Crystal  Symmetry  Method  Remark  Result
MnFePtAl  F-43m, #216  r2SCAN meta-GGA  -  electrons per atom (filled shells, Mn 3d) 5.6; band centre from the Fermi level (filled shells, Mn 3d) -2.78 eV; electrons per atom (filled shells, Fe 3d) 6.9; band centre from the Fermi level (filled shells, Fe 3d) -2.04 eV; electrons per atom (filled shells, Pt 5d) 9.0; band centre from the Fermi level (filled shells, Pt 5d) -4.31 eV
Mg4RhGa  I4/mcm, #140  r2SCAN meta-GGA  -  plasma frequency 5.17 eV; rms Fermi velocity 7.70 ×10⁵ m/s; resistivity times mean free path 14.9 ×10⁻¹⁶ Ω m²; lowest plasma frequency 4.93 eV; highest plasma frequency 5.29 eV; resistivity times mean free path along best axis 14.5 ×10⁻¹⁶ Ω m²
Ba2Ca2BiAsO  I4mm, #107  r2SCAN+rVV10 and r2SCAN  signs depend on the cell's orientation  piezoelectric stress coefficient (e15) 0.02 C/m²; piezoelectric stress coefficient (e31) -0.23 C/m²; piezoelectric stress coefficient (e33) 0.44 C/m²
Ni4Ge3Si  Pm  r2SCAN meta-GGA  -  nearest neighbours (Ni–Si) 2.26 Å; nearest neighbours (Ni–Ge) 2.32 Å
RbCo2SbCl8  R-3, #148  r2SCAN+U+rVV10  -  field gradient Vzz (Rb) 1.69 ×10²¹ V/m²; field gradient's asymmetry (Rb) 0.00; quadrupole coupling size (Rb) 5.45 MHz; highest NQR line (Rb) 2.72 MHz; field gradient Vzz (Co) 0.87 ×10²¹ V/m²; field gradient's asymmetry (Co) 0.00
anatase-type SnO2  I41/amd  r2SCAN meta-GGA  -  net magnetic moment 0.00 μB per atom
CuZn2IrO6  P21/c, #14  r2SCAN meta-GGA  -  nearest neighbours (Cu–O) 1.81 Å; nearest neighbours (Ir–O) 1.91 Å; nearest neighbours (Zn–O) 1.99 Å
Ge5SbTe7  Cm, #8  r2SCAN+rVV10  -  mean Bader charge (Ge) 0.40 e; mean Bader charge (Sb) 0.55 e; mean Bader charge (Te) -0.37 e